CeAuGe (P63mc); r2SCAN; density: 9.77 g/cm3; formation energy ΔEcp relative to the most competing phases: -121 meV per atom; atomization energy per atom: 4.67 eV atom⁻¹; Fermi-level density of states: 0.08 per eV per atom
MnCuSb (F-43m); r2SCAN+rVV10; density: 7.18 g/cm3; formation energy ΔEcp relative to the most competing phases: 38 meV per atom; atomization energy per atom: 3.58 eV atom⁻¹; Fermi-level density of states: 0.07 per eV per atom
Mn(OH)3 (P1); r2SCAN+rVV10; density: 3.41 g/cm3; formation energy ΔEcp relative to the most competing phases: 29 meV per atom; atomization energy per atom: 4.15 eV atom⁻¹; Fermi-level density of states: 0.01 per eV per atom
WFeP (Pnma), no spin; r2SCAN; density: 12.61 g/cm3; atomization energy per atom: 5.62 eV atom⁻¹; Fermi-level density of states: 0.604 per eV per atom
AgSbS2 (C2/c); r2SCAN+rVV10; density: 5.61 g/cm3; formation energy ΔEcp relative to the most competing phases: 22 meV per atom; atomization energy per atom: 3.27 eV atom⁻¹ [observed: AgSbS2 (miargyrite, C2/c): density 5.2 g/cm³]
BaPb2I6 (R-3); vdW-DF-cx; density: 5.44 g/cm3
Li2CdHfS4 (Pmn21); r2SCAN; density: 3.90 g/cm3; formation energy ΔEcp relative to the most competing phases: 102 meV per atom; atomization energy per atom: 4.20 eV atom⁻¹
Sr2Rh3Pb2 (R-3m); r2SCAN; density: 9.40 g/cm3; atomization energy per atom: 3.71 eV atom⁻¹; Fermi-level density of states: 0.52 per eV per atom
Cs3MnS4 (C2/c); r2SCAN+rVV10; density: 3.58 g/cm3; atomization energy per atom: 3.36 eV atom⁻¹; Fermi-level density of states: 0.357 per eV per atom
Mg2PbBi2 (P-3m1); r2SCAN+rVV10; density: 7.28 g/cm3; formation energy ΔEcp relative to the most competing phases: -9 meV per atom; atomization energy per atom: 2.58 eV atom⁻¹
Ni4PdPt (P4/mmm); r2SCAN; density: 12.14 g/cm3; formation energy ΔEcp relative to the most competing phases: 55 meV per atom; atomization energy per atom: 4.74 eV atom⁻¹; Fermi-level density of states: 1.12 per eV per atom
Y2Ir2C (Pmmm); r2SCAN+rVV10; density: 10.67 g/cm3; atomization energy per atom: 6.92 eV atom⁻¹; Fermi-level density of states: 0.442 per eV per atom